Simulation summary

| Formula | Symmetry | Case | Theory | Remark | Result |
|---|---|---|---|---|---|
| orthorhombic lutetium molybdate | - | - | r²SCAN | - | B_0 31 GPa |
| Rb2PtC2 | P-3m1, #164 | at 600 K | r²SCAN | - | cubic anharmonic force as a percentage of the harmonic force at classical thermal displacements 25; percentage of the inverse lifetime of heat-carrying phonons due to four-phonon collisions 30; Wigner coherence term as a percentage of total κ_L 7 |
| glassy La0.57Zr0.43O1.715 | - | - | r²SCAN+rVV10 | a learned potential made the glass | harmonic specific heat at 100 K 0.176 kJ/(kg K); harmonic specific heat at 150 K 0.256 kJ/(kg K); harmonic specific heat at 200 K 0.312 kJ/(kg K); harmonic specific heat at 250 K 0.351 kJ/(kg K); harmonic specific heat at 300 K 0.378 kJ/(kg K); harmonic specific heat at 400 K 0.410 kJ/(kg K) |
| Ba2Ge | Pnma, #62 | - | r²SCAN with spin–orbit coupling | The undoped crystal's own electrons and holes change the coefficient by 10 μV/K or more up to 10¹⁸ per cm³ at 300 K, up to 10¹⁹ at 600 K and up to 10²⁰ at 900 K, and the second set's often at heavier doping and lower temperature too. Those values, of which some even have their sign reversed, hang on the gap, and on giving electrons and holes the same relaxation time. r2SCAN usually makes a gap too narrow. HSE06 gives these bands a gap of 0.33 eV | carrier concentration n = p in the undoped material at 300 K 2.1e+17 per cm³; carrier concentration n = p in the undoped material at 600 K 4.4e+18 per cm³; carrier concentration n = p in the undoped material at 900 K 2e+19 per cm³ |